Simulation summary

DFT (PBEsol) predicts that AlGaMg in Imma has a lowest zone-center optical phonon frequency (negative if imaginary) of 52.88 1/cm.
HISS predicts that AlGa<sub>4</sub>As<sub>3</sub>N<sub>2</sub> in C2 (at 12 GPa) has a lowest zone-center optical phonon frequency (negative if imaginary) of 116.1 1/cm.
DFT (PBEsol) predicts that Ta7Mo in Cmmm (-2.4% biaxial strain in the (010) plane) has a lowest zone-center optical phonon frequency (negative if imaginary) of 99.48 1/cm.
r2SCAN meta-GGA gives GaIn<sub>4</sub>BP<sub>6</sub> in C222 a lowest zone-center optical phonon frequency (negative if imaginary) of 65.03 1/cm, a mean κ<sub>lat</sub> (T = 300 K) of 19.21 W m-1 K-1 and a mean κ<sub>lat</sub> of the monoisotopic crystal at room temperature of 19.35 W m-1 K-1.
r2SCAN meta-GGA gives NiLa<sub>2</sub>P<sub>2</sub> in I4/mmm ((100)-plane biaxial strain: +1.5%) a lowest zone-center optical phonon frequency (negative if imaginary) of 62.13 1/cm.
r2SCAN meta-GGA gives Al<sub>3</sub>GaTi<sub>2</sub> in R-3m a lowest zone-center optical phonon frequency (negative if imaginary) of 89.19 1/cm.
DFT (PBEsol) gives ScAlN2 in P3m1 (-0.8% biaxial strain in the (0001) plane) a lowest zone-center optical phonon frequency (negative if imaginary) of 105.8 1/cm, a mean κ<sub>lat</sub> (T = 300 K) of 61.63 W m-1 K-1, a phonon thermal conductivity perpendicular to the c-axis at room temperature of 74.39 W m-1 K-1, a lattice thermal conductivity κ<sub>L</sub> along c at room temperature of 36.12 W m-1 K-1 and a mean κ<sub>lat</sub> of the monoisotopic crystal at room temperature of 61.67 W m-1 K-1.
r2SCAN meta-GGA gives SbNbO4 in Cmc21 (-0.8% biaxial strain in the (001) plane) a lowest zone-center optical phonon frequency (negative if imaginary) of 66.99 1/cm.
DFT (PBEsol) predicts that AlGa<sub>2</sub>InAs<sub>4</sub> in Pmm2 (+1.6% (001) biaxial strain, out-of-plane dimension fixed) has a lowest zone-center optical phonon frequency (negative if imaginary) of 53.85 1/cm.
HSE06 hybrid DFT gives La<sub>2</sub>Ge<sub>2</sub>Se in R-3m (at 8 GPa) a lowest zone-center optical phonon frequency (negative if imaginary) of 109.7 1/cm.
PET-OMAD-S+D3(BJ) (machine-learned potential) gives NOClF<sub>4</sub> in I4cm (at 1.5 GPa) a lowest zone-center optical phonon frequency (negative if imaginary) of 89.05 1/cm.
MACE-MPA-0 (machine-learned potential) predicts that LiNiRhTa in I-4m2 (with the lattice vectors of TaRhNiCu) has a lowest zone-center optical phonon frequency (negative if imaginary) of 128.1 1/cm.
PET-OMat-S+D3(BJ) (machine-learned potential) predicts that tetragonal CHN in I4mm has a lowest zone-center optical phonon frequency (negative if imaginary) of 194.8 1/cm.
PET-OMAD-S (machine-learned potential) gives In2O3 in C2/m (+1.5% uniaxial strain along [100]) a lowest zone-center optical phonon frequency (negative if imaginary) of 65.60 1/cm.
r2SCAN meta-GGA predicts that BiCu<sub>2</sub>Ag in Pmmn (with the lattice vectors of InCu<sub>2</sub>Bi) has a lowest zone-center optical phonon frequency (negative if imaginary) of 24.55 1/cm.
r2SCAN+D3(BJ) predicts that β-gallium(II) sulfide in P6<sub>3</sub>/mmc has a lowest zone-center optical phonon frequency (negative if imaginary) of 22.02 1/cm.
DFT (PBEsol) gives AgCa<sub>2</sub>O<sub>6</sub>I in R3 (+4.5% axial strain along [1-100] at fixed cross-section) a lowest zone-center optical phonon frequency (negative if imaginary) of 64.24 1/cm, an average ε<sub>∞</sub> of 3.876 and a mean long-wavelength refractive index of 1.969.
r2SCAN meta-GGA predicts that AlInY<sub>4</sub> in P-6m2 (with the lattice vectors of Sc<sub>4</sub>InAl) has a lowest zone-center optical phonon frequency (negative if imaginary) of 73.75 1/cm.
SevenNet-l3i5 (machine-learned potential) predicts that Mo<sub>2</sub>VSiC<sub>4</sub> in P3m1 (remark: doubtful: it relaxed to a cell whose proportions differ from the given one's by over 8%) has a lowest zone-center optical phonon frequency (negative if imaginary) of 34.98 1/cm.
HSE06 hybrid DFT predicts that Cd<sub>2</sub>AgSc in Fm-3m ((111)-plane biaxial strain: +1.6%) has a lowest zone-center optical phonon frequency (negative if imaginary) of 90.09 1/cm.
DFT (PBEsol) predicts that CuNaC<sub>2</sub> in P4/mmm (+0.5% [100] uniaxial strain) has a lowest zone-center optical phonon frequency (negative if imaginary) of 93.25 1/cm.
r2SCAN meta-GGA predicts that Ga5N2P3 in Imm2 has a lowest zone-center optical phonon frequency (negative if imaginary) of 90.93 1/cm.
HSE06+D3(BJ) predicts that CdHg3O4 in Pm (+2% biaxial strain in the (010) plane, other dimensions held) has a lowest zone-center optical phonon frequency (negative if imaginary) of -39.24 1/cm.
HSE06+D3 gives AgHS in Aem2 ((100)-plane biaxial strain: -0.75%) a lowest zone-center optical phonon frequency (negative if imaginary) of 51.18 1/cm.